Calculated properties

Task: estimate the DFT-HSE06 result for Ba2 Ir1 O5 [Pnma].
Answer: theoretical least direct gap 2.08 eV and theoretical band gap with spin-orbit coupling 1.81 eV

Q: What does DFT-r2SCAN give for Al3 Fe5 [Im-3m]?
A: The lowest optical phonon at the zone centre (negative if imaginary) is -57.94 cm⁻¹.

Task: estimate the r2SCAN+rVV10 result for Ag1 K3 S2 [R-3c].
Answer: elastic constant (C11) 30.8 GPa, elastic constant (C12) 16.7 GPa, elastic constant (C13) 16.4 GPa, elastic constant (C33) 51.6 GPa, elastic constant (C44) 10.1 GPa and elastic constant (C14) 1.1 GPa

Q: What does DFT-HSE06 give for the (001) surface of Cd1 Mg1 Te4 Zn2 [I-42m] (terminated by a half-occupied layer of Zn, with 2 Te beneath, from the bulk band edges)?
A: The surface ionization energy is 5.69 eV.

Task: estimate the r2SCAN+U result for Cr2(PO4)(P2O7) [C2/c] (at 300 K).
Answer: frequency below which heat is carried in 100 nm grains (50%) 85 cm-1 and frequency below which heat is carried in 100 nm grains (90%) 243 cm-1

Q: What does DFT-r2SCAN give for potassium lutetium double molybdate (KLuMo2O8) [Pbcn]?
A: The field gradient Vzz (K) is 1.49 ×10²¹ V/m², the field gradient's asymmetry (K) is 0.26, the quadrupole coupling size (K) is 2.18 MHz, the highest NQR line (K) is 1.10 MHz, the field gradient Vzz (Lu) is -14.3 ×10²¹ V/m² and the field gradient's asymmetry (Lu) is 0.52.

Task: estimate the DFT-r2SCAN result for La2 Mg6 Zn3 [P-62m].
Answer: colour CIELAB (L*) 85, colour CIELAB (a*) -3, colour CIELAB (b*) 7 and colour CIELAB (C*) 8

Task: estimate the PET-OMat-S (machine-learned potential) result for Al1 Ga2 In2 Sb5 [I-4m2] (remark: without LO-TO splitting).
Answer: highest zone-center phonon 304 cm⁻¹

Task: estimate the r2SCAN+rVV10 result for Be4 Se1 Te3 [P-4m2].
Answer: bulk modulus 65 GPa

Q: What does DFT-r2SCAN give for S1 Sc2 [Pnma]?
A: The mean Bader charge (Sc) is 0.92 e and the mean Bader charge (S) is -1.77 e.

Task: estimate the r2SCAN+rVV10 result for a Pnma GeSe(100)/R-3m NaYS2(0001) stack.
Answer: work of separation 0.341 J/m², shortest distance across 2.80 Å and interface dipole 0.866 eV

Task: estimate the MACE-MPA-0 (machine-learned potential) result for Ba3 S4 Zn1 [R-3c].
Answer: bulk modulus 37 GPa